Computed values

crystal	space group	functional	result
Hf₂PNS	P2₁/m, monoclinic	r2SCAN+rVV10	unit cell volume 348.4 Å³; number of formula units Z 4
HfTaNi6	P-6m2	AM05	unit cell volume 96.58 Å³; number of formula units Z 1
IrPt4	I4/m	GGA-PBEsol	unit cell volume (10 atoms) 148.2 Å³; volume per atom 14.82 Å³
Sr₂AuO₃	C2/m, monoclinic	r2SCAN+rVV10	unit cell volume (24 atoms) 382.3 Å³; volume per atom 15.93 Å³